rhombohedral La2FeZnO6 (R-3, No. 148) / mBEEF (remark: doubtful: it includes the strain energy of another functional's geometry) / E_f: -2.67 eV per atom